According to HSE06 with spin-orbit coupling, CdCu2Se4Ti in I-42m has an Eg,dir − Eg (HSE06+SOC) of 0.15 eV and a SOC-induced band gap narrowing (HSE06) of 0.01 eV.
At the HSE06 with spin-orbit coupling level, NaInTe2 in I4/mcm shows an Eg,dir − Eg (HSE06+SOC) of 0.27 eV and a SOC-induced band gap narrowing (HSE06) of 0.11 eV.
According to HSE06 with spin-orbit coupling, aluminum antimonide has an Eg,dir − Eg (HSE06+SOC) of 0.46 eV and a SOC-induced band gap narrowing (HSE06) of 0.23 eV.
According to HSE06 with spin-orbit coupling, Bi2Mg2Sr in P-3m1 has an Eg,dir − Eg (HSE06+SOC) of 0.00 eV and a SOC-induced band gap narrowing (HSE06) of 0.65 eV.
According to HSE06 with spin-orbit coupling, KNaTe2 in P63/mmc has an Eg,dir − Eg (HSE06+SOC) of 0.00 eV and a SOC-induced band gap narrowing (HSE06) of 0.28 eV.
According to HSE06 with spin-orbit coupling, Li2SiTe4Zn in I-42m has an Eg,dir − Eg (HSE06+SOC) of 0.11 eV and a SOC-induced band gap narrowing (HSE06) of 0.28 eV.
At the HSE06 with spin-orbit coupling level, zinc telluride shows an Eg,dir − Eg (HSE06+SOC) of 0.00 eV and a SOC-induced band gap narrowing (HSE06) of 0.31 eV.
According to HSE06 with spin-orbit coupling, BiH3La2 in P-3m1 has an Eg,dir − Eg (HSE06+SOC) of 0.53 eV and a SOC-induced band gap narrowing (HSE06) of 0.34 eV.
According to HSE06 with spin-orbit coupling, Hg2Mo4Te3Se5 in Pm has an Eg,dir − Eg (HSE06+SOC) of 0.19 eV and a SOC-induced band gap narrowing (HSE06) of 0.02 eV.
According to HSE06 with spin-orbit coupling, WSb2O6 in Fmm2 has an Eg,dir − Eg (HSE06+SOC) of 0.16 eV and a SOC-induced band gap narrowing (HSE06) of 0.17 eV.
According to HSE06 with spin-orbit coupling, CaCd2Sb2 in P-3m1 has an Eg,dir − Eg (HSE06+SOC) of 0.08 eV and a SOC-induced band gap narrowing (HSE06) of 0.25 eV.
At the HSE06 with spin-orbit coupling level, AsNiSc in F-43m shows an Eg,dir − Eg (HSE06+SOC) of 0.94 eV and a SOC-induced band gap narrowing (HSE06) of 0.03 eV.
At the HSE06 with spin-orbit coupling level, LiNbTe2 in P6_3/mmc shows an Eg,dir − Eg (HSE06+SOC) of 0.21 eV and a SOC-induced band gap narrowing (HSE06) of 0.02 eV.
At the HSE06 with spin-orbit coupling level, β-tin monosulfide in Cmcm shows an Eg,dir − Eg (HSE06+SOC) of 0.37 eV and a SOC-induced band gap narrowing (HSE06) of 0.02 eV.
According to HSE06 with spin-orbit coupling, BiCs3Pb3Sb2 in P3m1 has an Eg,dir − Eg (HSE06+SOC) of 0.00 eV and a SOC-induced band gap narrowing (HSE06) of 0.52 eV.
At the HSE06 with spin-orbit coupling level, CuSi4P3 in Pmm2 shows an Eg,dir − Eg (HSE06+SOC) of 0.05 eV and a SOC-induced band gap narrowing (HSE06) of 0.00 eV.